First-principles data

SnSb4Se7 (space group P-3m1) by r²SCAN+rVV10 => unit cell volume (12 atoms) 325.0 Å³
TaPd (space group P4/nmm) by r²SCAN+SOC => volume of the unit cell (Z = 2) 65.51 Å³